DFT results

Sr₂Bi₂O₇(100) surface (Imma), against: TiO2 | r²SCAN+rVV10 | surface ionization energy (IE) calculated with a semilocal XC functional 5.89 eV | surface electron affinity (semilocal DFT) 5.07 eV
BaSi₂O₂N₂(100) surface (Pbcn) | DFT (r2SCAN) | surface ionization energy (IE) calculated with a semilocal XC functional 2.56 eV | surface electron affinity (semilocal DFT) -0.96 eV